First-principles data

Sr₂CaAu intermetallic [Pnma, #62]; r2SCAN meta-GGA; magnitude of e²qQ/h at the Ca site: 2.45 MHz; maximum calcium nuclear quadrupole resonance (NQR) frequency: 0.524 MHz
Y₂CoGeO₆ [P2₁/c, #14]; r²SCAN+U; square root of the a-axis mean-square displacement of Y at 298 K: 0.067 Å; rms displacement of Y along the b axis at 298 K: 0.061 Å; rms thermal displacement of Y atoms parallel to c at 298 K: 0.069 Å; square root of the a-axis mean-square displacement of Co at 298 K: 0.065 Å; rms displacement of Co along the b axis at 298 K: 0.067 Å; rms thermal displacement of Co atoms parallel to c at 298 K: 0.063 Å
AlVO₄ (aluminium orthovanadate) [I4̄, #82], point defect N_O; r²SCAN with HSE06 band edges; (+/0) defect level above the top of the valence band: 1.26 eV; (+/0) defect level below the bottom of the conduction band: 3.76 eV; (0/-) defect level above the top of the valence band: 2.95 eV; (0/-) defect level below the bottom of the conduction band: 2.07 eV
tantalum molybdenum selenide (TaMo₂Se₆) [Cm, #8], (001) in-plane biaxial strain of -2.4%, no out-of-plane cell relaxation; OFR2; density of states within about 0.2 eV of the Fermi energy: 0.429 states/eV per atom
Tm₅As₂O₁₀Cl [C2/m, #12]; r2SCAN meta-GGA; atomic volume: 13.7 A^3/atom
HfGeSn₂Se₈ [P1̄, #2], same cell size and shape as HfZrSn₂Se₈; rVV10; density of states within about 0.4 eV of the Fermi energy: 0.551 states/eV per atom
Sr₃FeSbO₇ [I4mm, #107]; r²SCAN+U; magnetic moment: 0.00 Bohr magnetons per atom
K2PtTe2 [C2/m], Sb substituting for Te, 1 in 14; HSE06 hybrid DFT (remark: doubtful: it includes the strain energy of another functional's geometry); substitutional energy: 1.42 eV
P6/mmm YCu5(0001) on Fm-3m PbS(111); r²SCAN+rVV10; shortest nearest-neighbour distance across the interface: 2.22 Å
ordered Ba₀.₇₅Sr₀.₂₅PdTe [C2, #5]; HSE06 hybrid DFT; density: 6.877 g/cc; avg. NN distance r_NN: 2.958 Å; lattice constant a: 6.521 Å; unit-cell parameter b: 16.31 Å; unit-cell parameter c: 6.518 Å; ∠(a, c) of the conventional cell: 90.24 °
SrIr₂Zn₃ intermetallic [P6/mmm, #191]; r2SCAN meta-GGA; atomic volume: 17.8 A^3/atom
cesium gold zirconium telluride (Cs₂Au₂ZrTe₄) [C222, #21]; r²SCAN+rVV10; average electron effective mass: 0.58 m₀